{"compound": "ThI2Cl2", "space_group": "C2/m", "method": "DFT-HSE06", "calculated energy band gap of an isolated layer [eV]": 3.74}
{"compound": "hexagonal RbY2TlS4", "space_group": "P-6m2", "method": "MACE-MPA-0 (machine-learned potential)", "compression modulus [GPa]": 41}
{"compound": "Nb4C3N", "space_group": "Cmmm", "method": "DFT-r2SCAN", "atomic volume [Å³ per atom]": 11.2}
{"compound": "hexagonal MoMnP", "space_group": "P-62m", "method": "DFT-r2SCAN", "magnetic moment per atom [Bohr magnetons per atom]": 0.00}
{"compound": "orthorhombic Sr2Al2O5", "space_group": "Ima2", "method": "DFT-r2SCAN", "shortest Al–O bond length [Å]": 1.75, "shortest Sr–O bond length [Å]": 2.48}
{"compound": "LaNiCuSi", "space_group": "P63mc", "method": "DFT-r2SCAN", "intrinsic resistivity at 300 K [μΩ cm]": 38.2}
{"compound": "cubic Ti3InN", "space_group": "Pm-3m", "method": "PET-OMat-S (machine-learned potential)", "atomic volume [Å³ per atom]": 14.9}
{"compound": "MoNi2Cu", "space_group": "Fm-3m", "method": "DFT-r2SCAN", "mass density [g/cm³]": 9.60, "formation energy ΔEcp relative to the most competing phases [meV atom⁻¹]": 171, "cohesive energy (E_coh) [eV/atom]": 4.57, "Fermi-level density of states [per eV per atom]": 0.93}
{"compound": "rhombohedral Ga5N4Sb", "space_group": "R3m", "method": "DFT-PBEsol", "atomic volume [Å³ per atom]": 14.2}
{"compound": "K3Sc2InO6", "space_group": "C2/m", "method": "DFT-r2SCAN", "Vzz(Sc) [×10²¹ V/m²]": 2.71, "EFG asymmetry parameter η at the Sc site": 0.01, "magnitude of the Sc quadrupole coupling constant [MHz]": 14.4, "highest NQR transition frequency for Sc [MHz]": 3.09, "Vzz(In) [×10²¹ V/m²]": 6.16, "EFG asymmetry parameter η at the In site": 0.02}
{"compound": "NiZnSb", "space_group": "F-43m", "method": "DFT-r2SCAN", "imaginary dielectric function ε2 (interband only) at 0.5 eV": 25, "imaginary dielectric function ε2 (interband only) at 0.75 eV": 6.6, "imaginary dielectric function ε2 (interband only) at 1 eV": 3.2, "imaginary dielectric function ε2 (interband only) at 1.25 eV": 2.4, "imaginary dielectric function ε2 (interband only) at 1.5 eV": 5.2, "imaginary dielectric function ε2 (interband only) at 2 eV": 10}
{"compound": "L11 CuNi", "space_group": "R-3m", "method": "DFT-HSE06", "remark": "doubtful", "magnetic moment per atom [Bohr magnetons per atom]": 0.54}